First-principles data

We ran r2SCAN meta-GGA on tetragonal PdCu$_3$ (P4/nmm) and found that its unit-cell volume is 98.88 Å³, its number of formula units Z is 2 and its volume per atom is 12.36 Å³.
When tetragonal V$_2$Ru$_3$Zn (P4/mmm) is calculated with OFR2, the cell volume is 79.49 Å³, the number of formula units Z is 1 and the volume per atom is 13.25 Å³.
We ran PET-OMat-S (machine-learned potential) on orthorhombic Hf$_3$Cr$_5$ (Cmmm) and found that its volume of the unit cell is 257.4 Å³ and its number of atoms in the cell is 16.
When Ga2Te2S3 (C2/m) is calculated with r2SCAN+rVV10, the volume of the conventional unit cell (Z = 2) is 360.5 Å³ and the volume per atom is 25.75 Å³.